Simulation summary

crystal & space group & method & result \\
\hline
Heusler AlCrFe₂ & - & r2SCAN meta-GGA & Im ε_inter at ħω = 3 eV 18; Im ε_inter at ħω = 5 eV 7.2 \\
In₅AgCa₂ & Cmcm & r2SCAN meta-GGA & Im ε_inter at ħω = 0.5 eV 45; Im ε_inter at ħω = 0.75 eV 48; Im ε_inter at ħω = 1 eV 49; Im ε_inter at ħω = 1.25 eV 36; Im ε_inter at ħω = 1.5 eV 39; Im ε_inter at ħω = 2 eV 27 \\
Al₃GaSr & I4mm & r2SCAN meta-GGA & Im ε_inter at ħω = 3 eV 20; Im ε_inter at ħω = 5 eV 4.1 \\
Ir₄ZrHf₂Mg & R3̄m & r2SCAN meta-GGA & Im ε_inter at ħω = 3 eV 14; Im ε_inter at ħω = 5 eV 16 \\
AlCrAsO6 & P-31c & r2SCAN+U & Im ε_inter at ħω = 0.5 eV 13; Im ε_inter at ħω = 0.75 eV 4.1; Im ε_inter at ħω = 1 eV 1.9; Im ε_inter at ħω = 1.25 eV 1.3; Im ε_inter at ħω = 1.5 eV 0.97; Im ε_inter at ħω = 2 eV 1.3 \\
Al₂Ni₅Sc & I4/mmm & r2SCAN meta-GGA & Im ε_inter at ħω = 0.5 eV 51; Im ε_inter at ħω = 0.75 eV 32; Im ε_inter at ħω = 1 eV 35; Im ε_inter at ħω = 1.25 eV 36; Im ε_inter at ħω = 1.5 eV 28; Im ε_inter at ħω = 2 eV 27 \\
NiLa₂Te & R3̄m & r2SCAN+rVV10 & Im ε_inter at ħω = 3 eV 12; Im ε_inter at ħω = 5 eV 7.7 \\
InTa₂Ti₂ & I4/mmm & r2SCAN meta-GGA & Im ε_inter at ħω = 3 eV 12; Im ε_inter at ħω = 5 eV 14 \\
SnGaCuNiLa & P4/nmm & r2SCAN meta-GGA & Im ε_inter at ħω = 3 eV 9.4; Im ε_inter at ħω = 5 eV 7.5 \\
AuLa₂Te & Cmcm & r2SCAN+rVV10 & Im ε_inter at ħω = 3 eV 5.0; Im ε_inter at ħω = 5 eV 8.7 \\
BaMg4AuZn2 & R-3m & r2SCAN meta-GGA & Im ε_inter at ħω = 0.5 eV 67; Im ε_inter at ħω = 0.75 eV 58; Im ε_inter at ħω = 1 eV 45; Im ε_inter at ħω = 1.25 eV 36; Im ε_inter at ħω = 1.5 eV 24; Im ε_inter at ħω = 2 eV 24 \\
ordered Ba₂.₅Ca₀.₅Mg₂ & P4/mmm & r2SCAN meta-GGA & Im ε_inter at ħω = 3 eV 6.2; Im ε_inter at ħω = 5 eV 2.0 \\
FeGe₂ & Fm3̄m & r2SCAN meta-GGA & Im ε_inter at ħω = 3 eV 22; Im ε_inter at ħω = 5 eV 12 \\
Ga₃Zn₄Ca₂Ge & P4̄m2 & r2SCAN meta-GGA & Im ε_inter at ħω = 3 eV 18; Im ε_inter at ħω = 5 eV 5.7 \\
GaAgCu₆ & P6̄m2 & r2SCAN meta-GGA & Im ε_inter at ħω = 0.5 eV 58; Im ε_inter at ħω = 0.75 eV 39; Im ε_inter at ħω = 1 eV 30; Im ε_inter at ħω = 1.25 eV 33; Im ε_inter at ħω = 1.5 eV 24; Im ε_inter at ħω = 2 eV 8.5 \\
Sc4GeC2Sb & P-6m2 & r2SCAN meta-GGA & Im ε_inter at ħω = 3 eV 9.0; Im ε_inter at ħω = 5 eV 8.3 \\
Y10Ge3Sb3 & P-62m & r2SCAN meta-GGA & Im ε_inter at ħω = 3 eV 12; Im ε_inter at ħω = 5 eV 11 \\
Pt₂Ir₂La₃Ge₄ & Immm & r2SCAN meta-GGA & Im ε_inter at ħω = 0.5 eV 37; Im ε_inter at ħω = 0.75 eV 28; Im ε_inter at ħω = 1 eV 29; Im ε_inter at ħω = 1.25 eV 21; Im ε_inter at ħω = 1.5 eV 17; Im ε_inter at ħω = 2 eV 13 \\
Bi₂NiZr₃Hf₃ & P6̄2m & r2SCAN meta-GGA & Im ε_inter at ħω = 3 eV 13; Im ε_inter at ħω = 5 eV 10 \\
CaPd4Al6 & P-6m2 & r2SCAN meta-GGA & Im ε_inter at ħω = 0.5 eV 97; Im ε_inter at ħω = 0.75 eV 77; Im ε_inter at ħω = 1 eV 53; Im ε_inter at ħω = 1.25 eV 35; Im ε_inter at ħω = 1.5 eV 19; Im ε_inter at ħω = 2 eV 11 \\
LaRu2SiAs & I4mm & r2SCAN meta-GGA & Im ε_inter at ħω = 3 eV 11; Im ε_inter at ħω = 5 eV 10 \\
GaNb₄Sb₂ & I4/mcm & r2SCAN meta-GGA & Im ε_inter at ħω = 3 eV 16; Im ε_inter at ħω = 5 eV 12 \\
Sr3Ag2Al9 & Immm & r2SCAN meta-GGA & Im ε_inter at ħω = 0.5 eV 46; Im ε_inter at ħω = 0.75 eV 40; Im ε_inter at ħω = 1 eV 35; Im ε_inter at ħω = 1.25 eV 42; Im ε_inter at ħω = 1.5 eV 40; Im ε_inter at ħω = 2 eV 26 \\
Fe3Sb & Fm-3m & r2SCAN meta-GGA & Im ε_inter at ħω = 0.5 eV 33; Im ε_inter at ħω = 0.75 eV 7.7; Im ε_inter at ħω = 1 eV 3.3; Im ε_inter at ħω = 1.25 eV 11; Im ε_inter at ħω = 1.5 eV 25; Im ε_inter at ħω = 2 eV 22 \\